Computed values

When orthorhombic K1 La1 Pb1 Se1 Te2 [#63] is calculated with r2SCAN meta-GGA (remark: without LO-TO splitting), the top zone-centre optical mode is 144 cm⁻¹.
We ran PET-OMat-S (machine-learned potential) on In2NiAu3Sn3 [P3m1] (remark: without LO-TO splitting) and found that its top zone-centre optical mode is 167 cm⁻¹.